DFT results

## Ni3(AsO4)2 (Cmce), temperature: 300
Boltzmann equation in the hybrid HSE06 results
remark: without scattering by spins
mean lattice thermal conductivity at 300 K by the Boltzmann equation in HSE06: 12.74 W/(m K)
lattice thermal conductivity in its worst direction at 300 K by the Boltzmann equation in HSE06: 10.96 W/(m K)
ratio of the best direction's lattice thermal conductivity to the worst's at 300 K by the Boltzmann equation in HSE06: 1.33

## orthorhombic Li5YS4 (Immm), temperature: 300
Boltzmann equation in the hybrid HSE06 results
mean lattice thermal conductivity at 300 K by the Boltzmann equation in HSE06: 4.23 W/(m K)
lattice thermal conductivity in its worst direction at 300 K by the Boltzmann equation in HSE06: 3.26 W/(m K)
ratio of the best direction's lattice thermal conductivity to the worst's at 300 K by the Boltzmann equation in HSE06: 1.89
mean width of the phonons, as a share of their frequency, at 300 K by the Boltzmann equation in HSE06: 2.85 %
share of the lattice thermal conductivity that is tunnelling between modes at 300 K by the Boltzmann equation in HSE06: 6.32 %